First-principles data

We ran GGA-PBEsol on Cd in Cu at 385 °C and −1.5 GPa (remark: positive pressure is hydrostatic tension) and found that its impurity relaxation volume is 7.89 Å³ and its ν<sub>0</sub> is 3.28 THz.